Within HSE06, a C_N center in Ti₃O₃N₂ (space group No. 63) (remark: further charges may be stable) is found to have a (3+/-) charge transition level above the VBM of 1.62 eV and a (3+/-) charge transition level below the CBM of 1.11 eV.